Simulation summary

r2SCAN+rVV10 run on ordered In2.5Ga0.5Cl4 in F-43m finished: energy above hull (E_hull) = 71 meV per atom, cohesive energy of the solid = 2.99 eV/atom, volumetric mass density = 3.24 g/cm3